Computed values

When VNi2Ir2 in C2/m is calculated with r²SCAN, the mean interband ε2 from 800 to 2500 nm is 62.

We ran r²SCAN on Nb3Mn2Ru in P4/mmm and found that its mean interband ε2 from 800 to 2500 nm is 31.